{"formula": "AgZnGaTe3", "sg": "#8", "xc": "r2SCAN", "high-frequency dielectric constant ε_∞ (r2SCAN)": 9.54}
{"formula": "BaAu2GeSe4", "sg": "#23", "xc": "r2SCAN", "high-frequency dielectric constant ε_∞ (r2SCAN)": 7.35}
{"formula": "Al2(AsO4)(PO4)", "sg": "#154", "xc": "r2SCAN", "high-frequency dielectric constant ε_∞ (r2SCAN)": 2.44}
{"formula": "KIO3", "sg": "#161", "xc": "r2SCAN", "high-frequency dielectric constant ε_∞ (r2SCAN)": 3.28}